First-principles data

Calculations on Sc3ZrAs4 (Cmmm) with r²SCAN yield an average imaginary part of the interband relative permittivity (800–2500 nm) of 7.9.